Computed values

monoclinic CsCOF3 (P21/c, no. 14), conduction electrons by HSE06+SOC => Seebeck coefficient at 600 K and a carrier concentration of 1e+18 cm⁻³ -504 uV/K, Seebeck coefficient at 600 K and a carrier concentration of 1e+19 cm⁻³ -308 uV/K, Seebeck coefficient at 600 K and a carrier concentration of 1e+20 cm⁻³ -132 uV/K
monoclinic SnCdCu2SeS3 (Cm, no. 8), conduction electrons by r2SCAN+SOC (remark: The undoped crystal's own electrons and holes change the coefficient by 10 μV/K or more up to 10¹⁸ per cm³ at 600 K and up to 10¹⁹ at 900 K, and the second set's often at heavier doping and lower temperature too. Those values hang on the gap, and on giving electrons and holes the same relaxation time. r2SCAN usually makes a gap too narrow. HSE06 gives these bands a gap of 0.97 eV) => Seebeck coefficient at 600 K and a carrier concentration of 1e+18 cm⁻³ -145 uV/K, Seebeck coefficient at 600 K and a carrier concentration of 1e+19 cm⁻³ -123 uV/K, Seebeck coefficient at 600 K and a carrier concentration of 1e+20 cm⁻³ -57 uV/K
orthorhombic AuCsS (Cmcm, no. 63), hole carriers by HSE06+SOC => Seebeck coefficient at 600 K and a carrier concentration of 1e+18 cm⁻³ 636 uV/K, Seebeck coefficient at 600 K and a carrier concentration of 1e+19 cm⁻³ 439 uV/K, Seebeck coefficient at 600 K and a carrier concentration of 1e+20 cm⁻³ 249 uV/K, Seebeck coefficient at 600 K and a carrier concentration of 1e+21 cm⁻³ 104 uV/K
trigonal HfSeS (P3m1, no. 156), hole carriers by r2SCAN+SOC (remark: The undoped crystal's own electrons and holes change the coefficient by 10 μV/K or more up to 10¹⁸ per cm³ at 900 K, and the second set's often at heavier doping and lower temperature too. Those values hang on the gap, and on giving electrons and holes the same relaxation time. r2SCAN usually makes a gap too narrow. HSE06 gives these bands a gap of 1.28 eV) => Seebeck coefficient at 600 K and a carrier concentration of 1e+18 cm⁻³ 558 uV/K, Seebeck coefficient at 600 K and a carrier concentration of 1e+19 cm⁻³ 363 uV/K, Seebeck coefficient at 600 K and a carrier concentration of 1e+20 cm⁻³ 193 uV/K, Seebeck coefficient at 600 K and a carrier concentration of 1e+21 cm⁻³ 77 uV/K
monoclinic AlBiS3 (P21/c, no. 14), hole carriers by r2SCAN+SOC => Seebeck coefficient at 600 K and a carrier concentration of 1e+18 cm⁻³ 714 uV/K, Seebeck coefficient at 600 K and a carrier concentration of 1e+19 cm⁻³ 517 uV/K, Seebeck coefficient at 600 K and a carrier concentration of 1e+20 cm⁻³ 323 uV/K, Seebeck coefficient at 600 K and a carrier concentration of 1e+21 cm⁻³ 148 uV/K
orthorhombic AlInS3 (Cmc21, no. 36), conduction electrons by r2SCAN+SOC => Seebeck coefficient at 600 K and a carrier concentration of 1e+18 cm⁻³ -588 uV/K, Seebeck coefficient at 600 K and a carrier concentration of 1e+19 cm⁻³ -391 uV/K, Seebeck coefficient at 600 K and a carrier concentration of 1e+20 cm⁻³ -205 uV/K, Seebeck coefficient at 600 K and a carrier concentration of 1e+21 cm⁻³ -84 uV/K
ZnPSeS2 (C2/m), electrons by HSE06+SOC => Seebeck coefficient at 600 K and a carrier concentration of 1e+18 cm⁻³ -443 uV/K, Seebeck coefficient at 600 K and a carrier concentration of 1e+19 cm⁻³ -254 uV/K, Seebeck coefficient at 600 K and a carrier concentration of 1e+20 cm⁻³ -134 uV/K, Seebeck coefficient at 600 K and a carrier concentration of 1e+21 cm⁻³ -96 uV/K
orthorhombic InAsS3 (Cmc21, no. 36), hole carriers by HSE06+SOC => Seebeck coefficient at 600 K and a carrier concentration of 1e+18 cm⁻³ 664 uV/K, Seebeck coefficient at 600 K and a carrier concentration of 1e+19 cm⁻³ 466 uV/K, Seebeck coefficient at 600 K and a carrier concentration of 1e+20 cm⁻³ 272 uV/K, Seebeck coefficient at 600 K and a carrier concentration of 1e+21 cm⁻³ 103 uV/K
trigonal TiCaTeO6 (P312, no. 149), conduction electrons by r2SCAN+SOC => Seebeck coefficient at 600 K and a carrier concentration of 1e+18 cm⁻³ -603 uV/K, Seebeck coefficient at 600 K and a carrier concentration of 1e+19 cm⁻³ -406 uV/K, Seebeck coefficient at 600 K and a carrier concentration of 1e+20 cm⁻³ -217 uV/K, Seebeck coefficient at 600 K and a carrier concentration of 1e+21 cm⁻³ -72 uV/K
orthorhombic MgSr4Si2N6 (Fddd, no. 70), hole carriers by HSE06+SOC => Seebeck coefficient at 600 K and a carrier concentration of 1e+18 cm⁻³ 732 uV/K, Seebeck coefficient at 600 K and a carrier concentration of 1e+19 cm⁻³ 533 uV/K, Seebeck coefficient at 600 K and a carrier concentration of 1e+20 cm⁻³ 335 uV/K, Seebeck coefficient at 600 K and a carrier concentration of 1e+21 cm⁻³ 140 uV/K
monoclinic Y3SbO3 (C2/m, no. 12), hole carriers by HSE06+SOC => Seebeck coefficient at 600 K and a carrier concentration of 1e+18 cm⁻³ 605 uV/K, Seebeck coefficient at 600 K and a carrier concentration of 1e+19 cm⁻³ 407 uV/K, Seebeck coefficient at 600 K and a carrier concentration of 1e+20 cm⁻³ 214 uV/K, Seebeck coefficient at 600 K and a carrier concentration of 1e+21 cm⁻³ 56 uV/K
orthorhombic BeSiAsP (I212121, no. 24), hole carriers by HSE06+SOC => Seebeck coefficient at 600 K and a carrier concentration of 1e+18 cm⁻³ 592 uV/K, Seebeck coefficient at 600 K and a carrier concentration of 1e+19 cm⁻³ 396 uV/K, Seebeck coefficient at 600 K and a carrier concentration of 1e+20 cm⁻³ 214 uV/K, Seebeck coefficient at 600 K and a carrier concentration of 1e+21 cm⁻³ 81 uV/K
alpha-Na2S2 (P-62m, no. 189), conduction electrons by r2SCAN+SOC (remark: The undoped crystal's own electrons and holes change the coefficient by 10 μV/K or more up to 10¹⁸ per cm³ at 900 K, and the second set's often at heavier doping and lower temperature too. Those values hang on the gap, and on giving electrons and holes the same relaxation time. r2SCAN usually makes a gap too narrow. HSE06 gives these bands a gap of 1.89 eV) => Seebeck coefficient at 600 K and a carrier concentration of 1e+18 cm⁻³ -647 uV/K, Seebeck coefficient at 600 K and a carrier concentration of 1e+19 cm⁻³ -450 uV/K, Seebeck coefficient at 600 K and a carrier concentration of 1e+20 cm⁻³ -265 uV/K, Seebeck coefficient at 600 K and a carrier concentration of 1e+21 cm⁻³ -123 uV/K
monoclinic HgAg2GeTe3S (Cm, no. 8), conduction electrons by HSE06+SOC => Seebeck coefficient at 600 K and a carrier concentration of 1e+18 cm⁻³ -403 uV/K, Seebeck coefficient at 600 K and a carrier concentration of 1e+19 cm⁻³ -231 uV/K, Seebeck coefficient at 600 K and a carrier concentration of 1e+20 cm⁻³ -124 uV/K
hexagonal PdLaAs (P63/mmc, no. 194), hole carriers by HSE06+SOC => Seebeck coefficient at 600 K and a carrier concentration of 1e+18 cm⁻³ -2 uV/K, Seebeck coefficient at 600 K and a carrier concentration of 1e+20 cm⁻³ 12 uV/K
monoclinic AlLiCl4 (P21/c, no. 14), hole carriers by r2SCAN+SOC (remark: The holes are so heavy that they may hop rather than move in bands, which the calculation assumes) => Seebeck coefficient at 600 K and a carrier concentration of 1e+18 cm⁻³ 834 uV/K, Seebeck coefficient at 600 K and a carrier concentration of 1e+19 cm⁻³ 635 uV/K, Seebeck coefficient at 600 K and a carrier concentration of 1e+20 cm⁻³ 437 uV/K, Seebeck coefficient at 600 K and a carrier concentration of 1e+21 cm⁻³ 238 uV/K